DFT results

calcium bismuth tantalate (CaBi2Ta2O9) [Cmc2_1, no. 36], bismuth-site vacancy (V(Bi)), Δμ at the growth limit of lowest defect ΔHf
functional: r2SCAN with HSE06 band edges
remark: further charges may be stable
formation energy with Fermi level in mid gap: 2.31 eV